Computed values

At the PBEsol level, Pd$_3$Pt$_2$ [I4/mmm] (wavelength: 633, thickness: 10) shows a b* component in CIE L*a*b* color space of 4, a metric chroma (C*) of 4, a solar absorptivity of a planar surface of 20 %, a visible light transmittance of a film 10 nm thick of 20 %, a width of the spectral range with hyperbolic behavior of 0.00 eV and a reflectance contrast between polarisations at 633 nm of 0 points.